DFT results

Calculations on monoclinic V$_{2}$UNa$_{2}$O$_{6}$ [#12] with r²SCAN+U yield a sizes of spin moments (with spin-orbit coupling, U) of 1.01 μB, a sizes of spin moments (with spin-orbit coupling, V) of 1.84 μB and a net spin moment (with spin-orbit coupling) of 5.93 μB per formula unit.

Calculations on orthorhombic Mo$_{5}$VTa$_{6}$ [#71] with r2SCAN yield a sizes of spin moments (with spin-orbit coupling, V) of 1.56 μB.

With r2SCAN, we obtain for orthorhombic URhS$_{3}$ [#62] a sizes of spin moments (with spin-orbit coupling, U) of 1.82 μB.

With r2SCAN, we obtain for tetragonal PaCeSi$_{2}$O$_{8}$ [#119] a sizes of spin moments (with spin-orbit coupling, Ce) of 0.71 μB, a sizes of spin moments (with spin-orbit coupling, Pa) of 0.13 μB and a net spin moment (with spin-orbit coupling) of 0.90 μB per formula unit.

With r²SCAN+rVV10, we obtain for monoclinic PuInK$_{2}$Cl$_{8}$ [#10] a sizes of spin moments (with spin-orbit coupling, Pu) of 4.52 μB and a net spin moment (with spin-orbit coupling) of 4.85 μB per formula unit.

With r²SCAN+U, we obtain for Sr2PuO4 [Pbam] a sizes of spin moments (with spin-orbit coupling, Pu) of 3.35 μB.

Calculations on hexagonal Pt$_{5}$Mn [#189] with r2SCAN yield a sizes of spin moments (with spin-orbit coupling, Mn) of 4.10 μB.

Calculations on orthorhombic Fe$_{2}$La$_{5}$Te$_{2}$ [#64] with r²SCAN+rVV10 yield a sizes of spin moments (with spin-orbit coupling, Fe) of 2.71 μB.